According to r2SCAN with the coupling to phonons, TaZrN (P4/nmm) has a Sommerfeld coefficient γ in r2SCAN of 4.63 mJ/(mol K²).